compound & functional & work of interfacial separation [J/m²] & shortest interfacial contact distance [Å] & interfacial dipole energy [eV] \\
\hline
film of NaBr (100) on PbS (100) & r2SCAN+rVV10 & 0.499 & 2.95 & -0.220 \\